Simulation summary

We ran r2SCAN on Mn$_{6}$Mo$_{2}$C$_{3}$ [P-3m1] and found that its conventional cell volume is 136.2 Å³ and its number of formula units Z is 1. We ran r2SCAN on Pt$_{3}$Ge$_{5}$ [P6$_{3}$/mmc] and found that its conventional cell volume (Z = 2) is 285.9 Å³. We ran PBE on Cu$_{3}$CSe [Amm2] and found that its conventional cell volume is 130.5 Å³ and its number of atoms in the cell is 10. We ran PET-OMAD-S (machine-learned potential) on B2 IrAl and found that its conventional cell volume (Z = 1) is 26.71 Å³. When Li2BiTaO6 [P2221] is calculated with r²SCAN+rVV10, the conventional cell volume (20 atoms) is 232.6 Å³. We ran r2SCAN on CuAcS$_{2}$ [P2$_{1}$/c] and found that its conventional cell volume is 380.2 Å³ and its number of formula units Z is 4. We ran PBE on TlI-type AgCl [Cmcm] and found that its conventional cell volume (8 atoms) is 170.1 Å³. When PdP$_{2}$ [C2/c] is calculated with r2SCAN, the conventional cell volume is 201.9 Å³ and the number of atoms in the cell is 12. We ran r2SCAN on Sn$_{3}$Ni$_{3}$Cu [Cm] and found that its conventional cell volume is 232.8 Å³, its number of atoms in the cell is 14 and its volume per atom is 16.63 Å³. When InRhO$_{4}$ [P2$_{1}$/c] is calculated with PBEsol, the conventional cell volume is 138.3 Å³, the number of atoms in the cell is 12 and the volume per atom is 11.52 Å³. When ilmenite SnMgO$_{3}$ is calculated with SevenNet-l3i5 (machine-learned potential), the conventional cell volume (hexagonal axes, 30 atoms) is 352.2 Å³. We ran BEEF-vdW on Nb2Co5Ir [I4/mmm] and found that its conventional cell volume is 203.3 Å³ and its number of formula units Z is 2. When W$_{2}$Ti [Fmmm] is calculated with r2SCAN, the conventional cell volume (Z = 4) is 191.9 Å³. When Mg$_{2}$CaN$_{2}$ [P-3m1] is calculated with r²SCAN+rVV10, the conventional cell volume (5 atoms) is 64.90 Å³. We ran HSE06 on CaSe2O6 [P21/c] and found that its conventional cell volume (36 atoms) is 622.4 Å³ and its volume per atom is 17.29 Å³. We ran r²SCAN+rVV10 on Re$_{3}$Tl$_{2}$Se$_{6}$ [C2/c] and found that its conventional cell volume is 2103 Å³, its number of atoms in the cell is 88 and its volume per atom is 23.90 Å³. We ran PBE on KGdGeS4 [P21] and found that its conventional cell volume is 374.2 Å³ and its number of atoms in the cell is 14. We ran r²SCAN+rVV10 on GeTeS [P-3m1] and found that its conventional cell volume is 141.6 Å³ and its number of atoms in the cell is 6. When L12 Zn$_{3}$Ti [Pm-3m] is calculated with r2SCAN, the conventional cell volume (Z = 1) is 58.32 Å³. When ordered NaBeAs$_{0.25}$P$_{0.75}$ [Imm2] is calculated with r2SCAN, the conventional cell volume (24 atoms) is 418.9 Å³ and the volume per atom is 17.46 Å³. We ran PBE on cassiterite (SnO$_{2}$) and found that its conventional cell volume (Z = 2) is 75.93 Å³ and its volume per atom is 12.66 Å³. We ran rVV10 on C$_{2}$Cl$_{4}$S$_{2}$ [P2$_{1}$/c] and found that its conventional cell volume (Z = 2) is 341.0 Å³. When PbPtSbO$_{6}$ [P312] is calculated with HSE06, the conventional cell volume (9 atoms) is 118.6 Å³. When ZrSrN$_{2}$ [R-3m] is calculated with revTPSS, the conventional cell volume (hexagonal axes, Z = 3) is 175.3 Å³ and the volume per atom is 14.61 Å³.